Calculated properties

- Rb3K5Nb8N16 [P-1], zirconium at the niobium position: r²SCAN acceptor emission bandwidth at RT 0.36 eV
- Rb3TlNb4N8 [P212121], zirconium at the niobium position: r²SCAN acceptor emission bandwidth at RT 0.43 eV